First-principles data

ScZrRuGa (P4mm); PET-OMAD-S (machine-learned potential); volume of the conventional unit cell (4 atoms) 69.35 Å³; volume per atom 17.34 Å³
Ba₆InSi₂ (Immm); r2SCAN; volume of the conventional unit cell 1537 Å³; number of atoms in the cell 36; volume per atom 42.69 Å³
tungsten dioxide (WO₂) (P6₃/mmc); rev-vdW-DF2; volume of the conventional unit cell 68.64 Å³; number of atoms in the cell 6
V₃Mo₅ (Im3̄m); r2SCAN; volume of the conventional unit cell 235.4 Å³; number of formula units Z 2
AuGaGeTe₂Se₂ (C2); MACE-MPA-0 (machine-learned potential); volume of the conventional unit cell (14 atoms) 405.0 Å³
In₄NP₂Sb (P3m1); mBEEF; volume of the conventional unit cell (Z = 1) 201.1 Å³
ZrTa5C5 (C2/m); r2SCAN; volume of the conventional unit cell 269.3 Å³; number of atoms in the cell 22
CaHf₃B₈ (P6/mmm); LDA; volume of the conventional unit cell 119.9 Å³; number of formula units Z 1; volume per atom 9.990 Å³
zinc-blende boron arsenide; GFN1-xTB (tight binding); volume of the conventional unit cell 104.5 Å³; number of formula units Z 4
Cd4ZnS4Se (R3m); Stillinger-Weber (force field); volume of the conventional unit cell (hexagonal axes) 732.5 Å³; number of formula units Z 3
Hf6FeAs2 (P-62m); PBEsol; volume of the conventional unit cell 163.6 Å³; number of formula units Z 1
Gd₂B₃C₂ (Cmmm); PBEsol; volume of the conventional unit cell (Z = 2) 169.2 Å³; volume per atom 12.09 Å³
CdMgSSe (Pmn2₁); r2SCAN; volume of the conventional unit cell (8 atoms) 206.0 Å³
Sb₂Te₂SeS (P1̄); r2SCAN (remark: doubtful: this method may have relaxed the cell to another structure than the given one); volume of the conventional unit cell 386.2 Å³; number of formula units Z 2; volume per atom 32.18 Å³
RbBaAlF6 (P-31c); r2SCAN; volume of the conventional unit cell 283.1 Å³; number of atoms in the cell 18; volume per atom 15.73 Å³
cerium monosulfide (CeS) (Fm3̄m); rVV10; volume of the conventional unit cell (Z = 4) 192.0 Å³; volume per atom 24.00 Å³
Ti₂Nb₄Mo₃ (P3̄m1); r2SCAN; volume of the conventional unit cell 151.0 Å³; number of formula units Z 1
C₈H₆Te₂ (P2₁/c); r2SCAN+rVV10; volume of the conventional unit cell 426.2 Å³; number of atoms in the cell 32; volume per atom 13.32 Å³
Co₄MgGe (P6̄m2); SevenNet-l3i5 (machine-learned potential); volume of the conventional unit cell (6 atoms) 72.24 Å³
SrAuMnAs₂ (I4̄m2); SevenNet-0 (machine-learned potential); volume of the conventional unit cell 224.7 Å³; number of atoms in the cell 10; volume per atom 22.47 Å³
Sc₃CoC₄ (Immm); PBEsol; volume of the conventional unit cell 172.3 Å³; number of formula units Z 2; volume per atom 10.77 Å³
MgTe₂O₅ (Pbcn); HSE06; volume of the conventional unit cell (Z = 4) 468.5 Å³; volume per atom 14.64 Å³
Pr₂BeSiB₆ (Amm2); PBE; volume of the conventional unit cell 256.8 Å³; number of formula units Z 2
La₁₅MgIn₄ (P4/mmm); r2SCAN; volume of the conventional unit cell (Z = 1) 658.2 Å³